We ran DFT-PBEsol on LaYSi2 in Pmc21 and found that its unit-cell volume is 184.2 Å³, its number of formula units Z is 2 and its volume per atom is 23.03 Å³.

We ran DFT (LDA) on rock-salt CaO and found that its unit-cell volume (Z = 4) is 105.1 Å³.